Simulation summary

DFT (r2SCAN) run on Zn2HfGeO6 (R3) finished: energy of mixing from ZnGeO3 and ZnHfO3 in the R-3 structure = 33.20 meV/atom